First-principles data

crystal, symmetry, theory, density ρ [g/cm3], electronic density of states at the Fermi level N(E_F) [per eV per atom]
Mn1 O4 Sb1, I4₁md, r2SCAN+rVV10, 6.11, 0.125